First-principles data

Task: estimate the PBEsol+D3 result for Ba2La2Cu2S4TeSe in Amm2 (remark: doubtful: the cell and its end members may not have kept one structure).
Answer: enthalpy of mixing ΔH_mix from the Cmcm end members BaLaCuS2Se and BaLaCuS2Te 5.026 meV atom⁻¹